Calculated properties

AlTi4MgN2 (P-6m2) by r2SCAN → E_f -1.15 eV atom⁻¹
Pd8SbP2 (C2/m), (1 0 0) face, d_slab = 10.6 Å by HSE06 (remark: doubtful) → density of electronic states g(E) within roughly 0.2 eV on either side of the Fermi level 0.257 states/eV per atom
Sr3TeSe2 (Immm) by r2SCAN+rVV10 → modulus of rigidity 27.8 GPa, modulus of elasticity 68.4 GPa, Poisson's ratio 0.23, mass density 4.65 g/cc, bulk modulus 42.5 GPa, universal elastic anisotropy index 0.75
ZnO2 (Pa-3), +1.5% uniaxial strain along [111] by HSE06+BSE → electron–hole binding energy of the lowest direct excitonic state 1.093 eV, optical gap (lowest bright exciton) 3.478 eV, index of refraction at 589 nm (excitons included) 1.914
AgInS2 (Pna21), (100) surface, 10.5 Å film by HSE06 → surface energy 0.40 J m⁻²
In5AuBa (P4/mmm) by WC → density of electronic states g(E) within roughly 0.2 eV on either side of the Fermi level 0.447 states/eV per atom
Ba2LaB18 (P4/mmm) by r2SCAN → DOS(EF) 0.059 per eV per atom
InZn3AgS5 (P1), point defect V_Ag, site 1a: 0 0 0 by r2SCAN with HSE06 band edges (remark: further charges may be stable) → zero-phonon line for electron capture in charge state 0 2.13 eV, lattice relaxation energy for electron capture by the 0 charge state 0.87 eV, average phonon energy for electron capture in charge state 0 16 meV, HR factor S, lower limit (e⁻ capture, charge state 0) 55.1, classical NMP barrier (e⁻ capture, initial charge state 0) 0.46 eV, PL band maximum ħω_max for radiative capture of a CBM electron in charge state 0 1.27 eV